Computed values

Compound  Space group  Method  Result
BaPtSn  P-6m2  LAK  volume of the unit cell 94.75 Å³; number of atoms in the cell 3; volume per atom 31.58 Å³
Sn9C  R3m  DFT (LDA)  volume of the unit cell (hexagonal axes, 30 atoms) 913.0 Å³
Hf2ZrPd4As4  I-42m  DFT-HSE06  volume of the unit cell 439.4 Å³; number of atoms in the cell 22
SrCaO2  R-3m  PET-OMAD-S (machine-learned potential)  volume of the unit cell (hexagonal axes) 181.6 Å³; number of formula units Z 3